Computed values

full matrix elements in PBEsol, on HSE06's bands predicts that GeSi in R$\bar{3}$m, rhombohedral has a hole mobility from full matrix elements of 1300 cm²/(V s).
full matrix elements in PBEsol, on HSE06's bands predicts that orthorhombic BeSiN2 in Pna21 has a hole mobility from full matrix elements of 75 cm²/(V s).